Compound & Space group & Case & experiment & Method & Remark & Result \\
\hline
grossite (calcium dialuminate) & - & - & - & DFT-r2SCAN & - & B/G ratio 2.12; longitudinal sound velocity 8.34 km/s; shear sound velocity 4.49 km/s; Debye velocity 5.01 km/s; T$_{Debye}$ 646 K; amorphous limit of the lattice thermal conductivity 1.8 W/m·K \\
β-K2SO4-type barium orthosilicate & - & gap: HSE06, wavelength: 589, thickness: 500 & refractive index = 1.81 (at 589 nm, least principal value) & an independent-particle absorption spectrum (r²SCAN, shifted to HSE06's gap) & - & calculated blueshift of the optical absorption onset from the electronic band gap 0.28 eV; RI at 589 nm 1.82; Δn at 589 nm 0.025 \\
Ir(111) on HfO2(110) (polar orthorhombic hafnia structure) & - & - & - & r²SCAN+rVV10 & this method failed a lab check: a work of adhesion's change between two substrates & work of separation (WoS) 1.90 J/m²; W$_{ad}$ (capped at 2γ_metal) 1.90 J/m²; contact angle (CA) 110 deg \\
ClHLu & R$\bar{3}$m & - & - & rVV10 & - & electronic DOS in a window of about ±0.2 eV centered on the Fermi energy 0.150 states/eV per atom \\
SbSe$_{2}$ & C2/m & - & - & r²SCAN+rVV10 and r²SCAN & - & frequency of the strongest IR mode 37 1/cm; infrared intensity I$_{IR}$ of the strongest IR-active phonon 572 km/mol; total IR intensity 1152 km/mol; ω$_{LO}$,max 230 1/cm \\
MgN$_{4}$Sr$_{2}$W & Pmmn & n-type carriers & - & r²SCAN + spin-orbit coupling & - & absolute Seebeck coefficient S(T = 900 K) at doping level N = 1e+18 cm⁻³ -672 uV/K; absolute Seebeck coefficient S(T = 900 K) at doping level N = 1e+19 cm⁻³ -474 uV/K; absolute Seebeck coefficient S(T = 900 K) at doping level N = 1e+20 cm⁻³ -277 uV/K; absolute Seebeck coefficient S(T = 900 K) at doping level N = 1e+21 cm⁻³ -98 uV/K \\
LaNi4Cu & Cmmm & - & - & DFT-r2SCAN & - & magnitude of C$_{Q}$(Cu) 30.9 MHz; highest ν$_{NQR}$(Cu) 17.5 MHz \\
Al$_{2}$Cl$_{8}$CuK & R$\bar{3}$ & - & - & DFT-HSE06 & - & calculated smallest direct gap 4.52 eV; calculated band-gap energy (incl. SOC) 4.43 eV \\